DFT results

HfZr3Bi2 [Cmmm] by r2SCAN -> distance to the convex hull 84 meV per atom, cohesive energy 4.96 eV per atom, DOS(EF) 0.70 per eV per atom, unrenormalized Sommerfeld coefficient γ0 9.84 mJ/(mol K²), theoretical density 10.4 g/cc, spin-orbit-corrected formation energy per atom -0.260 eV per atom